Calculated properties

Calculations on Au₈Cd₃ (C2/m) with AM05 yield a unit-cell volume of 389.5 Å³ and a number of formula units Z of 2. Calculations on Hf5IrZn4 (P4/mmm) with DFT (r2SCAN) yield a unit-cell volume of 176.0 Å³ and a number of formula units Z of 1. With DFT (r2SCAN), we obtain for FSY (P6₃mc) a unit-cell volume (6 atoms) of 115.6 Å³. With DFT (r2SCAN), we obtain for Er3Ru2GaGe2 (Cmc21) a unit-cell volume of 625.0 Å³, a number of formula units Z of 4 and a volume per atom of 19.53 Å³. With DFT (LDA), we obtain for CdNa₂P₂Zn (P6̄m2) a unit-cell volume of 120.6 Å³, a number of formula units Z of 1 and a volume per atom of 20.09 Å³. With PET-OMat-S (machine-learned potential), we obtain for CoGe₂PdSi₂ (R3̄m) a unit-cell volume (hexagonal axes, 18 atoms) of 281.0 Å³. Calculations on Y5HfN6 (C2/m) with hybrid DFT (HSE06) yield a unit-cell volume of 333.2 Å³, a number of atoms in the cell of 24 and a volume per atom of 13.88 Å³. Calculations on As₂HfMn₄ (P4₂/mnm) with DFT (PBEsol) yield a unit-cell volume (Z = 2) of 180.1 Å³ and a volume per atom of 12.86 Å³. Calculations on FeCoPd2 (Pmmm) with MACE-MPA-0 (machine-learned potential) yield a unit-cell volume (4 atoms) of 55.08 Å³ and a volume per atom of 13.77 Å³. Calculations on Ag3Al5 (Amm2) with DFT (PBEsol) yield a unit-cell volume (Z = 2) of 260.0 Å³. Calculations on LaLi₃Sb₂ (P3̄m1) with r2SCAN+rVV10 yield a unit-cell volume (6 atoms) of 137.7 Å³. With r2SCAN+rVV10, we obtain for Rb5(AsO4)(ClO4)2 (R3m) a unit-cell volume (hexagonal axes) of 1097 Å³ and a number of formula units Z of 3. Calculations on Ru₃W₅ (P4̄m2) with PET-MAD-S 1.6 (machine-learned potential) yield a unit-cell volume of 120.9 Å³, a number of atoms in the cell of 8 and a volume per atom of 15.11 Å³. With DFT (PBEsol), we obtain for GeSiTa₂Zr₂ (P4mm) a unit-cell volume of 104.9 Å³, a number of atoms in the cell of 6 and a volume per atom of 17.49 Å³. Calculations on O₈Ru₃W (C2/m) with DFT (PBEsol) yield a unit-cell volume (24 atoms) of 253.5 Å³ and a volume per atom of 10.56 Å³. Calculations on AsRh (P6₃/mmc) with DFT (PBEsol) yield a unit-cell volume (Z = 2) of 63.52 Å³ and a volume per atom of 15.88 Å³.